DFT results

Task: estimate the PET-OMAD-S+D3(BJ) (machine-learned potential) result for CS14 [R-3m].
Answer: cell volume (hexagonal axes) 1016 Å³ and number of formula units Z 3

Task: estimate the DFT-LDA result for tetragonal In₃P₂As [No. 119].
Answer: cell volume 306.3 Å³ and number of atoms in the cell 12

Q: What does r2SCAN+rVV10 give for BaLaBi [I4/mmm]?
A: The cell volume (12 atoms) is 473.0 Å³.

Q: What does OFR2 give for hexagonal Ti₄InC₂P [No. 187]?
A: The cell volume (Z = 1) is 109.5 Å³.